{"compound": "HgZn4S5", "space_group": "R3m", "method": "PBEsol", "unit-cell volume (hexagonal axes) [Å³]": 611.2, "number of formula units Z": 3}
{"compound": "CoAu2Mo2Te5", "space_group": "R-3m, no. 166", "method": "r²SCAN+rVV10", "unit-cell volume (hexagonal axes) [Å³]": 730.8, "number of atoms in the cell": 30}
{"compound": "VCo2Zn", "space_group": "Fm-3m", "method": "PBEsol", "unit-cell volume [Å³]": 179.7, "number of formula units Z": 4}
{"compound": "Sr2EuGa6", "space_group": "P6/mmm", "method": "r2SCAN", "unit-cell volume (9 atoms) [Å³]": 225.8}
{"compound": "CaV2N2", "space_group": "R-3m, no. 166", "method": "r2SCAN", "unit-cell volume (hexagonal axes) [Å³]": 176.1, "number of atoms in the cell": 15}
{"compound": "LiF2H", "space_group": "R-3m, no. 166", "method": "PET-OMat-S (machine-learned potential)", "unit-cell volume (hexagonal axes) [Å³]": 105.4, "number of formula units Z": 3}
{"compound": "Y2InGa3N6", "space_group": "P31m, no. 157", "method": "PBEsol", "unit-cell volume [Å³]": 169.8, "number of formula units Z": 1}
{"compound": "Sr5Se14", "space_group": "P-4", "method": "r²SCAN+rVV10", "unit-cell volume [Å³]": 1005, "number of formula units Z": 2}
{"compound": "DyHf2Zr", "space_group": "Pmm2, no. 25", "method": "PET-OMat-S (machine-learned potential)", "unit-cell volume [Å³]": 97.50, "number of atoms in the cell": 4, "volume per atom [Å³]": 24.37}
{"compound": "scandium monoselenide", "space_group": "P-6m2, no. 187", "method": "r²SCAN+rVV10", "unit-cell volume [Å³]": 40.83, "number of atoms in the cell": 2}
{"compound": "HoNiGe", "space_group": "Pnma, no. 62", "method": "r2SCAN", "unit-cell volume [Å³]": 207.2, "number of formula units Z": 4}
{"compound": "Sn(PO4)F", "space_group": "Pnma, no. 62", "method": "r2SCAN", "unit-cell volume (28 atoms) [Å³]": 359.0}
{"compound": "Zr4Si4As2SeS", "space_group": "P4/nmm", "method": "r2SCAN", "unit-cell volume (24 atoms) [Å³]": 431.8}
{"compound": "LiRaF3", "space_group": "Pm-3m", "method": "HSE06", "unit-cell volume [Å³]": 68.30, "number of atoms in the cell": 5, "volume per atom [Å³]": 13.66}
{"compound": "zirconium trichloride", "space_group": "P63/mcm, no. 193", "method": "r²SCAN+D4", "unit-cell volume [Å³]": 217.0, "number of formula units Z": 2}
{"compound": "CaBiZnVO6", "space_group": "P21, no. 4", "method": "r2SCAN", "unit-cell volume (Z = 2) [Å³]": 232.4}
{"compound": "PdBr4", "space_group": "I41md", "method": "r²SCAN+SOC", "unit-cell volume [Å³]": 545.5, "number of atoms in the cell": 20}
{"compound": "Cu3AsS4", "space_group": "Amm2, no. 38", "method": "PET-OMat-S (machine-learned potential)", "unit-cell volume (16 atoms) [Å³]": 301.9}
{"compound": "NaCl-type silver chloride", "method": "MACE-MPA-0 (machine-learned potential)", "unit-cell volume [Å³]": 178.1, "number of formula units Z": 4}
{"compound": "CoMgAl4O8", "space_group": "F-43m, no. 216", "method": "rigid-ion Morse (force field)", "unit-cell volume (56 atoms) [Å³]": 525.2}
{"compound": "NiMn2OsO6", "space_group": "P1", "method": "r²SCAN+U", "unit-cell volume (10 atoms) [Å³]": 106.3, "volume per atom [Å³]": 10.63}
{"compound": "Li2PbCrO4", "space_group": "I-42m, no. 121", "method": "LC-ωPBE", "unit-cell volume (16 atoms) [Å³]": 191.4}
{"compound": "BiSbSe3", "space_group": "Pmn21, no. 31", "method": "optB88-vdW", "unit-cell volume [Å³]": 573.9, "number of formula units Z": 4}
{"compound": "UPd4Al", "space_group": "F-43m, no. 216", "method": "HSE06", "unit-cell volume (24 atoms) [Å³]": 415.8}
{"compound": "BaSr2MgBr8", "space_group": "P2/m", "method": "r²SCAN+rVV10", "unit-cell volume [Å³]": 422.4, "number of atoms in the cell": 12}
{"compound": "Ca2Ir3Al9", "space_group": "Cmcm, no. 63", "method": "r2SCAN", "unit-cell volume [Å³]": 943.6, "number of atoms in the cell": 56, "volume per atom [Å³]": 16.85}
{"compound": "PtCuAl4", "space_group": "I422", "method": "EAM (force field)", "unit-cell volume (12 atoms) [Å³]": 194.3, "volume per atom [Å³]": 16.19}
{"compound": "CdFeOCl3", "space_group": "P2/m, no. 10", "method": "r²SCAN+U", "unit-cell volume (Z = 2) [Å³]": 336.4}
{"compound": "ZrCu2Ga", "space_group": "Fm-3m, no. 225", "method": "PBEsol", "unit-cell volume (16 atoms) [Å³]": 232.1}
{"compound": "cotunnite-type zirconia", "method": "PBEsol", "unit-cell volume (12 atoms) [Å³]": 119.3, "volume per atom [Å³]": 9.945}
{"compound": "CaZn3Ge", "space_group": "P4mm, no. 99", "method": "r2SCAN", "unit-cell volume (5 atoms) [Å³]": 92.71, "volume per atom [Å³]": 18.54}
{"compound": "TlPr(SeO4)2", "space_group": "R-3, no. 148", "method": "r2SCAN", "unit-cell volume (hexagonal axes) [Å³]": 604.4, "number of formula units Z": 3, "volume per atom [Å³]": 16.79}